First-principles data

r²SCAN+D4 gives BiSbSe₃ in R3m a conventional cell volume (hexagonal axes, Z = 3) of 423.6 Å³.